DFT results

## Mo2Si3As3SeS3 (P-6)
r2SCAN+D4 results
shear modulus: 19 GPa
tensile modulus: 50 GPa

## Pt3TaCa2Si4 (P-4m2)
DFT (r2SCAN) results
DOS(EF) (with SOC): 0.37 per eV per atom
binding energy per atom relative to free atoms (SOC included): 5.44 eV per atom

## Ag2CuSiO4 (I-4)
hybrid DFT (HSE06) results
largest single-site spin moment (m_max): 0.661 μB

## Ga4In2PAs5 (Pmm2), -2.4% [001] uniaxial strain
SevenNet-l3i5+D3(BJ) (machine-learned potential) results
lowest optical phonon frequency at Γ (imaginary shown as negative): 48.51 1/cm

## B2CS (I-42d), C on B's site
hybrid DFT (HSE06) results
transition level (+/−) above Ev: 1.64 eV
transition level (+/−) below Ec: 0.58 eV

## Ti2TaMoS8 (Pmm2)
r2SCAN+rVV10 results
calculated VBM–CBM gap: 0.0 eV

## Ru12YB6 (R-3m)
DFT-PBEsol results
volume: 12 Å³/atom

## (010) Mo3TaTi surface (Fmm2), thickness t = 9.1 Å
BEEF-vdW results
remark: doubtful: the average over energy may be far from the value at the Fermi level itself, and can even change the other way
density of states within about 0.2 eV of the Fermi energy: 1.038 states/eV per atom

## Al3Y2Si2 (C2/m)
DFT (r2SCAN) results
ħω_p: 4.27 eV
rms electron group velocity at EF: 7.02 ×10⁵ m/s
bulk resistivity × electron mean free path: 20.0 ×10⁻¹⁶ Ω m²
lowest free-carrier plasma energy: 3.85 eV
largest intraband plasma frequency: 4.58 eV
resistivity × MFP along the best axis: 18.1 ×10⁻¹⁶ Ω m²

## U2ScCs3Se6 (C2/m)
r2SCAN+rVV10 results
volume: 32 Å³/atom

## GaAl3TeSe2S (Pm)
MS2 results
remark: doubtful: it includes the strain energy of another functional's geometry
energy of mixing ΔE_mix (reference states: Ga4TeSe2S and Al4TeSe2S, both in space group Pm): -13.68 meV atom⁻¹

## Sc(HCO2)3 (R-3c)
r2SCAN+rVV10 results
minimum hydrogen–carbon bond distance d_min: 1.10 Å
minimum carbon–oxygen bond distance d_min: 1.26 Å
minimum scandium–oxygen bond distance d_min: 2.08 Å